First-principles data

MoNiO3 in Pm, no. 6 | r²SCAN+U | cell volume 215.6 Å³ | number of atoms in the cell 20
MnFe2B in Pnma | r²SCAN | cell volume 165.0 Å³ | number of formula units Z 4
HfTaAl in P63/mmc | mBEEF | volume of the conventional unit cell 106.0 Å³ | number of formula units Z 2
AuIrLa3 in Cmcm, no. 63 | GGA-PBEsol | unit cell volume (Z = 4) 579.5 Å³
Zn3SSe2 in I-4m2, no. 119 | SevenNet-0 (machine-learned potential) | cell volume V 269.5 Å³ | number of formula units Z 2
NiBa16Ge16Si15 in R3, no. 146 | r²SCAN | unit cell volume (hexagonal axes) 3812 Å³ | number of atoms in the cell 144
Hf4Sc2LiNaS12 in Cm, no. 8 | r²SCAN | unit cell volume 942.4 Å³ | number of atoms in the cell 40
OsLa4I4 in C2/c, no. 15 | r²SCAN | cell volume 1394 Å³ | number of formula units Z 4